DFT results

- rhombohedral CeLu (space group R-3m, no. 166): r2SCAN density 9.22 g/cm³, energy above competing phases 35 meV/atom, cohesive energy 4.12 eV/atom, states at Fermi level 1.43 per eV per atom
- CsNaHfF6 (space group F-43m): r²SCAN+rVV10 density 4.55 g/cm³, energy above competing phases 47 meV/atom, cohesive energy 5.23 eV/atom
- hexagonal Pt3TlPb2 (space group P6/mmm, no. 191): r2SCAN density 14.57 g/cm³, cohesive energy 4.25 eV/atom, states at Fermi level 0.478 per eV per atom
- tetragonal Sc7Zr8Al5 (space group P4/m, no. 83): r2SCAN density 4.63 g/cm³, energy above competing phases 37 meV/atom, cohesive energy 4.85 eV/atom, states at Fermi level 1.02 per eV per atom
- half-Heusler LuPdSb (space group F-43m, no. 216): r2SCAN density 9.83 g/cm³, energy above competing phases -168 meV/atom, cohesive energy 4.83 eV/atom
- tetragonal YZnAsO (space group P4/nmm, no. 129): r²SCAN+rVV10 density 6.00 g/cm³, energy above competing phases -39 meV/atom, cohesive energy 5.05 eV/atom
- tetragonal Sr2Fe2O5 (space group I4/mmm, no. 139): r²SCAN+rVV10 density 5.17 g/cm³, cohesive energy 5.43 eV/atom
- Cs2InGaTe4 (space group I-42m): r2SCAN density 5.07 g/cm³, energy above competing phases 30 meV/atom
- tetragonal LaPdBi (space group P-4m2, no. 115): r²SCAN+rVV10 density 9.18 g/cm³, energy above competing phases 47 meV/atom, cohesive energy 4.79 eV/atom, states at Fermi level 0.13 per eV per atom
- trigonal Tl2HfF6 (space group P-3m1, no. 164): r²SCAN+rVV10 density 7.80 g/cm³, energy above competing phases 22 meV/atom, cohesive energy 5.04 eV/atom
- β-BaCu4S3: r²SCAN+rVV10 density 5.74 g/cm³, energy above competing phases 7 meV/atom, cohesive energy 4.30 eV/atom
- NiAs2O6 (space group P-31m): r2SCAN density 5.79 g/cm³, energy above competing phases -59 meV/atom, cohesive energy 4.36 eV/atom
- tetragonal Lu2Pd4ZnSn (space group I41/amd, no. 141): PBE density 10.89 g/cm³, energy above competing phases 16 meV/atom, cohesive energy 4.23 eV/atom, states at Fermi level 0.48 per eV per atom
- hexagonal BaIrN (space group P63/mmc, no. 194): r²SCAN+rVV10 density 7.38 g/cm³, cohesive energy 5.53 eV/atom, states at Fermi level 0.108 per eV per atom
- TlMnO(OH)3 (space group C2): r²SCAN+rVV10 density 5.93 g/cm³, energy above competing phases 41 meV/atom, cohesive energy 4.01 eV/atom
- Si(TeO3)2 (space group P21): r²SCAN+rVV10 density 5.53 g/cm³, energy above competing phases 113 meV/atom, cohesive energy 4.64 eV/atom
- tetragonal SrEuCl2F2 (space group P4/nmm, no. 129): r2SCAN density 4.92 g/cm³, energy above competing phases 0 meV/atom, cohesive energy 4.94 eV/atom
- orthorhombic SmRh (space group Pnma, no. 62): PBE density 9.39 g/cm³, states at Fermi level 0.37 per eV per atom
- rhombohedral AlTiC2 (space group R-3m, no. 166): PBEsol density 4.192 g/cm³, mean distance to the nearest neighbour 2.136 Å, lattice constant a 3.056 Å, lattice constant c 14.53 Å, mean distance from the Ti site to its 6 nearest neighbours 2.132 Å
- GdP (space group Fm-3m): PBE density 6.63 g/cm³, cohesive energy 5.21 eV/atom, states at Fermi level 0.09 per eV per atom [experiment: density = 6.668 g/cm³ (X-ray)]
- orthorhombic Na2Tl2SiSe4 (space group P21212, no. 18): r²SCAN+rVV10 density 5.16 g/cm³, energy above competing phases 54 meV/atom, cohesive energy 3.29 eV/atom
- TlGeBr3 (space group R3c): r2SCAN density 4.79 g/cm³, energy above competing phases 19 meV/atom, cohesive energy 2.74 eV/atom
- tetragonal PrMg2PdSn (space group I4/mmm, no. 139): r2SCAN density 6.01 g/cm³, energy above competing phases 7 meV/atom
- triclinic MgMo3SeS3 (space group P1, no. 1): r2SCAN density 5.46 g/cm³, energy above competing phases 16 meV/atom, cohesive energy 4.69 eV/atom
- Rb2MgNiF6 (space group P4/mmm): r²SCAN+U density 4.54 g/cm³, energy above competing phases -8 meV/atom
- Ba4SnS5 (space group I4): r²SCAN+rVV10 density 4.39 g/cm³, energy above competing phases 41 meV/atom, cohesive energy 4.82 eV/atom
- tetragonal TiMo2 (space group I4/mmm, no. 139): r²SCAN+D4 density 8.51 g/cm³, energy above competing phases -19 meV/atom, states at Fermi level 0.70 per eV per atom
- orthorhombic YAuH2 (space group Cmcm, no. 63): r2SCAN density 8.98 g/cm³, energy above competing phases 148 meV/atom, cohesive energy 3.63 eV/atom, states at Fermi level 0.23 per eV per atom
- SnGeSeS (space group R3m): r²SCAN+rVV10 density 5.24 g/cm³, cohesive energy 3.63 eV/atom
- tetragonal Mg2CoH5 (space group I4mm, no. 107): r2SCAN density 2.92 g/cm³, energy above competing phases 12 meV/atom, cohesive energy 2.77 eV/atom [experiment: Mg2CoH5 (P4/nmm): density = 2.882 g/cm³]
- Cs3Pt2Ge2Br (space group Pmmn): r²SCAN+rVV10 density 5.94 g/cm³, cohesive energy 3.83 eV/atom, states at Fermi level 0.12 per eV per atom
- rhombohedral Cs3Sb2I6Br3 (space group R3m, no. 160): r²SCAN+rVV10 density 4.65 g/cm³, energy above competing phases 18 meV/atom, cohesive energy 2.63 eV/atom